Calculated properties

V5RuSi2 [P-4m2] | BEEF-vdW | unit cell volume: 103.3 Å³ | number of formula units Z: 1
PdRh2Te2 [Ibam] | r²SCAN | unit cell volume: 373.8 Å³ | number of formula units Z: 4
Ba5Ta4O15 [P-3m1] | r²SCAN | unit cell volume (24 atoms): 345.4 Å³ | volume per atom: 14.39 Å³
K2NiCrF7 [Imma] | PBE+U | unit-cell volume (44 atoms): 655.6 Å³
NaSbO2 [C2/c] | r²SCAN | unit cell volume: 245.4 Å³ | number of atoms in the cell: 16
YAl5N6 [P-3m1] | rev-vdW-DF2 | unit cell volume (Z = 1): 113.0 Å³
Ni3Mn2NbO8 [C2/m] | r²SCAN+U | unit-cell volume (28 atoms): 310.8 Å³
face-centered cubic Pd | r²SCANh | cell volume: 59.60 Å³ | number of atoms in the cell: 4
Lu2CoAl8 [P4/mmm] | PET-OMAD-S (machine-learned potential) | cell volume (11 atoms): 186.9 Å³
Y2MgAu4In [P4/mmm] | r²SCAN | conventional cell volume (8 atoms): 166.2 Å³ | volume per atom: 20.77 Å³
Sc2S3 [P-3m1] | PET-OMAD-S+D3(BJ) (machine-learned potential) | unit cell volume (Z = 1): 98.17 Å³ | volume per atom: 19.63 Å³
Fr2(NO2)(NO3) [Ima2] | r²SCAN | cell volume (36 atoms): 732.6 Å³ | volume per atom: 20.35 Å³
Ca6Al2O [Fm-3m] | SevenNet-l3i5 (machine-learned potential) | volume of the conventional unit cell: 941.0 Å³ | number of atoms in the cell: 36
Zn2Cd3HgS4Se2 [P1] | Stillinger-Weber (force field) | conventional cell volume (Z = 1): 289.1 Å³
orthorhombic BaI2 [Pnma] | r²SCAN+D3(BJ) | unit cell volume (12 atoms): 504.8 Å³
Co3CuNi4 [P4/mmm] | EAM (force field) | conventional cell volume: 88.86 Å³ | number of formula units Z: 1 | volume per atom: 11.11 Å³
Zn4SeTe3 [I-42m] | r²SCAN | cell volume V (16 atoms): 432.4 Å³
ZnIn2SnN4 [Pmn21] | r²SCAN | cell volume V (16 atoms): 232.2 Å³
C11b HfPd2 | HSE06 | unit cell volume (Z = 2): 101.5 Å³
Ba3ReN3 [P63/m] | r²SCAN | cell volume V (Z = 2): 333.9 Å³ | volume per atom: 23.85 Å³
NiPt5Al2 [I4/mmm] | r²SCAN | volume of the unit cell: 227.4 Å³ | number of formula units Z: 2 | volume per atom: 14.21 Å³
pyrochlore Pb2Rh2O7 | r²SCAN | unit-cell volume: 1052 Å³ | number of formula units Z: 8 | volume per atom: 11.96 Å³
BaNi3 [R-3m] | r²SCAN | cell volume V (hexagonal axes): 230.3 Å³ | number of atoms in the cell: 12
PaTe [Pm-3m] | r²SCAN+rVV10 | conventional cell volume: 53.22 Å³ | number of formula units Z: 1